First-principles data

formula  symmetry  system  functional  remark  result
AlFe14Zn  P4/mmm  -  r2SCAN  -  second-order elastic constant C11 190 GPa; second-order elastic constant C12 168 GPa; second-order elastic constant C13 133 GPa; second-order elastic constant C33 220 GPa; second-order elastic constant C44 104 GPa; second-order elastic constant C66 111 GPa
BiBr6HgRb  P312  neutral Ar interstitial (Ar_i), 27-atom supercell, referenced to the pure elements  PBEsol  -  formation energy E_f 0.35 eV
lead orthogermanate (Pb2GeO4)  P1  -  rVV10  -  frequency of the lowest Γ-point optical mode (negative values denote imaginary frequencies) 49.28 cm^-1
Nb2NiV3  P63/mmc  -  r2SCAN  -  ε″ (interband, 0.5 eV) 92; ε″ (interband, 0.75 eV) 71; ε″ (interband, 1 eV) 57; ε″ (interband, 1.25 eV) 38; ε″ (interband, 1.5 eV) 37; ε″ (interband, 2 eV) 30
Pd2Y3Zn  P-3m1  -  r2SCAN  -  ε″ (interband, 0.5 eV) 75; ε″ (interband, 0.75 eV) 34; ε″ (interband, 1 eV) 16; ε″ (interband, 1.25 eV) 11; ε″ (interband, 1.5 eV) 6.9; ε″ (interband, 2 eV) 7.5
S3SnZr  Pnma  (010) surface, 3.7 Å slab  HSE06  -  surface formation energy 0.30 J/m²
stillwellite-type barium borophosphate  -  at a temperature of 600 K  r2SCAN  -  κL along a in a single 100 nm grain 0.85 W m-1 K-1; intragranular κ_lat along the b axis (grain size 100 nm) 0.85 W m-1 K-1; intragranular κ_lat along the c axis (grain size 100 nm) 2.8 W m-1 K-1
CuO4Ru2  Fd-3m  -  r2SCAN  -  formation energy per atom -0.89 eV atom⁻¹
orthorhombic beryllium silicon nitride  Pna21  (010) biaxial strain, ε = -1%  PBEsol  -  theoretical bandgap energy 4.93 eV
C8H10Cl2O2Ru  P-1  -  r2SCAN+rVV10  -  second-order elastic constant C45 6.4 GPa; second-order elastic constant C46 -1.4 GPa; second-order elastic constant C56 -0.6 GPa
BiO6PtSc  P42nm  -  r2SCAN  -  second-order elastic constant C11 217 GPa; second-order elastic constant C12 173 GPa; second-order elastic constant C13 139 GPa; second-order elastic constant C33 393 GPa; second-order elastic constant C44 84.0 GPa; second-order elastic constant C66 180 GPa
BaSrMgAsP  Cmc21  -  r2SCAN+rVV10  -  hole effective mass along the a axis 0.32 m_e; hole effective mass along c 1.8 m_e; hole effective mass along the b axis 2.0 m_e
Cl6InTl  C2  (001) biaxial strain, ε = -1.2%  r2SCAN+D3(BJ)  doubtful  mh* (harmonic average over directions) 2.430 m_e
AlGeMg4Pt2  P-6m2  -  r2SCAN  -  formation energy per atom -0.70 eV atom⁻¹
Na5O6Tc  C2/m  -  r2SCAN  -  Vzz at the Tc nucleus -3.71 ×10²¹ V/m²; technetium electric field gradient (EFG) asymmetry parameter 0.25; absolute value of the nuclear quadrupole coupling constant of technetium 11.6 MHz; highest NQR transition frequency for Tc 1.92 MHz
MgZnS2  Pmc21  -  r2SCAN  -  wavenumber of the most intense infrared band 349 cm^-1; intensity of the strongest infrared line 233 km/mol; sum of infrared (IR) band intensities 1330 km/mol; highest polar LO phonon frequency 413 cm^-1
AgF6Fr2In  Fm-3m  -  r2SCAN  -  pressure derivative of the band gap -45.7 meV/GPa; theoretical dE_g/d ln V 2.15 eV; theoretical V(∂Eg^dir/∂V) 2.14 eV; bulk modulus B 47.0 GPa
Mg3N8Si3Y2  Pm  neutral Si-site vacancy (VSi) (site 2 of 2), cell size N_atoms = 32  r2SCAN+D3(BJ)  -  cell spin magnetic moment 4 μB; maximum atom-resolved spin moment 0.664 μB
ordered AlSb0.5P0.5  P-4m2  -  r2SCAN+rVV10  -  average second-order on-site IFC of Al atoms 152 N/m; average second-order on-site IFC of Sb atoms 172 N/m; average second-order on-site IFC of P atoms 163 N/m
GeMn2Pt  P4/mmm  -  r2SCAN  -  Mn spin moment magnitude (with SOC) 3.87 μB
Zr2Co2Pd  P4/mbm  -  r2SCAN  -  distance between nearest cobalt atoms 2.35 Å; closest Zr–Co contact distance 2.58 Å; closest Co–Pd contact distance 2.79 Å
CuIn2Sr8  C2/m  -  r2SCAN  -  incompressibility 19 GPa
CaNiSi2O6  C2/c  at 600 K  r2SCAN+U  -  median mean free path of heat-carrying phonons 9.6 nm; median heat-carrier speed 3.8 km/s; median τph (heat carriers) 2.4 ps
AlCr4PdS8  I-4m2  -  r2SCAN  -  square root of the c-axis mean-square displacement (MSD) of Pd at 298 K 0.127 Å; root mean square atomic displacement (Pd, ⊥ c, 298 K) 0.080 Å; square root of the c-axis mean-square displacement (MSD) of Al at 298 K 0.081 Å; root mean square atomic displacement (Al, ⊥ c, 298 K) 0.079 Å; square root of the c-axis mean-square displacement (MSD) of Cr at 298 K 0.079 Å; root mean square atomic displacement (Cr, ⊥ c, 298 K) 0.077 Å